| formula | space group | theory | remark | energy of mixing from CsCO and RbCO in the I4/mmm structure [meV/atom] |
|---|---|---|---|---|
| orthorhombic ordered Cs<sub>0.5</sub>Rb<sub>0.5</sub>CO | Cmcm, No. 63 | MS-B86bl | doubtful: the cell and its end members may not have kept one structure | 5.088 |